First-principles data

r2SCAN gives SnIn$_2$ZnP$_4$ [I-42m] a Kurtz–Perry effective second-harmonic generation coefficient d$_{KP}$ of 68.7 pm/V, a max. d$_{SHG}$ (all polarizations parallel) of 93.8 pm/V and a Miller coefficient of 0.090 pm/V.